| Compound | Space group | Theory | Remark | Result |
|---|---|---|---|---|
| Zn3AgLa2 | Fmmm | r²SCAN | - | maximum ρλ over the transport axes 19.0 ×10⁻¹⁶ Ω m² |
| MnNi4Ga | C2/m | r²SCAN | - | average volume per atom 11 Å^3/atom |
| Rb2PtCl6 (rubidium hexachloroplatinate) | Fm-3m | r2SCAN+rVV10 with HSE06 band edges | only lower bounds | p-type doping limit above the VBM -0.17 eV; n-type doping limit below the CBM -0.64 eV |
| GaLiFr2F6 | P-3m1 | HSE06 | - | computed minimum direct energy gap 8.26 eV; computed Eg (with SOC) 7.73 eV; computed SOC-corrected minimum direct gap 7.73 eV |
| V4GeC2As | P-6m2 | r²SCAN | - | maximum ρλ over the transport axes 15.0 ×10⁻¹⁶ Ω m² |
| cadmium metagermanate ilmenite | R-3 | Boltzmann equation in r2SCAN | - | coherence fraction κC/(κP + κC) at 300 K from r2SCAN BTE calculations 3.49 %; κ_lat anisotropy (most conductive over least conductive direction) at T = 300 K in r2SCAN with a dispersion correction 1.31; smallest principal value of the lattice thermal conductivity tensor at 300 K from r²SCAN with van der Waals interactions 7.31 W/(m·K); mean relative phonon linewidth at 300 K (dispersion-corrected r2SCAN) 1.8 %; ⟨κ_latt⟩ at 300 K (r2SCAN, plus dispersion for layers and chains) 8.83 W/(m·K) |
| film of Co2FeAl(100) on SrTiO3(100), lattice match 2 | - | r2SCAN+rVV10 with HSE06 band edges | this method failed a lab check: a barrier's change between two metals on one substrate | n-type barrier height 0.648 eV; p-type barrier height 2.69 eV |
| Pd4Ti2ZrAs4 | Pm | r²SCAN | - | mean Bader atomic volume of zirconium 13.7 Å^3; mean Bader atomic volume of titanium 10.7 Å^3; mean Bader atomic volume of palladium 18.0 Å^3; mean Bader atomic volume of arsenic 20.5 Å^3 |